{"compound": "AgY2Mg", "space_group": "P4mm", "method": "rSCAN", "remark": "doubtful: it includes the strain energy of another functional's geometry", "total energy with respect to the P4/mmm structure [meV atom⁻¹]": 105.0}
{"compound": "Nb3In", "space_group": "Cmmm", "method": "LAK", "remark": "doubtful: it includes the strain energy of another functional's geometry", "total energy with respect to the P4/mmm structure [meV atom⁻¹]": 74.51}